Simulation summary

At the r2SCAN+rVV10 level, CaCo2Sn2 [I4/mmm] shows a volume of the conventional unit cell of 194.8 Å³, a number of formula units Z of 2 and a volume per atom of 19.48 Å³.

At the r2SCAN level, HoNiSi2 [Immm] shows a cell volume (Z = 8) of 510.4 Å³.

At the r2SCAN level, GeSn3Te3Se [Amm2] shows a volume of the unit cell of 490.8 Å³ and a number of atoms in the cell of 16.

At the PET-OMat-S (machine-learned potential) level, Fe2Ni [I4/mmm] shows a unit cell volume of 68.38 Å³, a number of formula units Z of 2 and a volume per atom of 11.40 Å³.

At the PBEsol level, CaCdOS [P63mc] shows a unit cell volume (Z = 2) of 152.5 Å³.

At the rVV10 level, CaBiSbF8 [Cm] shows a conventional cell volume of 342.2 Å³ and a number of atoms in the cell of 22.

At the PET-OMAD-S (machine-learned potential) level, InGa3AlP2As3 [Cm] shows a unit cell volume of 453.4 Å³ and a number of formula units Z of 2.

At the LDA level, RhNiSi4 [R-3m] shows a unit cell volume (hexagonal axes) of 246.6 Å³ and a number of atoms in the cell of 18.